BeTe in F4̄3m, cubic by PBEsol on HSE06 bands with spin–orbit coupling => 300 K electron mobility averaged over x, y and z 381.4 cm²/(V s), directionally averaged hole mobility at 300 K 505.1 cm²/(V s); vs observed: hole mobility 20 cm²/(V s) (zincblende, 298 K)